CdF$_6$I$_2$Pa [Cmmm]
functional: r2SCAN+rVV10
optical reflectivity R at 450 nm: 33 %
optical reflectivity R at 550 nm: 36 %
optical reflectivity R at 633 nm: 37 %
optical reflectivity R at 650 nm: 37 %

Al$_3$Y$_2$Zn$_4$ [Cmce]
functional: DFT-r2SCAN
optical reflectivity R at 450 nm: 57 %
optical reflectivity R at 550 nm: 59 %
optical reflectivity R at 633 nm: 62 %
optical reflectivity R at 650 nm: 63 %

TaMoGaC [P-3m1]
functional: DFT-r2SCAN
optical reflectivity R at 450 nm: 47 %
optical reflectivity R at 550 nm: 43 %
optical reflectivity R at 633 nm: 51 %
optical reflectivity R at 650 nm: 54 %

AuHf$_4$N$_3$ [P6$_3$/mmc]
functional: DFT-r2SCAN
optical reflectivity R at 450 nm: 58 %
optical reflectivity R at 550 nm: 62 %
optical reflectivity R at 633 nm: 68 %
optical reflectivity R at 650 nm: 68 %